Calculated properties

* TiIrRhGa [I-4m2]: r2SCAN+SOC unit cell volume (8 atoms) 113.4 Å³
* Cu2NiIn [Pmmn]: r2SCAN unit cell volume (Z = 2) 106.6 Å³
* Cd2SSe [Pmn2_1]: SevenNet-0 (machine-learned potential) unit cell volume (8 atoms) 224.3 Å³, volume per atom 28.03 Å³
* half-Heusler HfPdSn [F-43m]: PET-MAD-S 1.6 (machine-learned potential) unit cell volume 252.1 Å³, number of formula units Z 4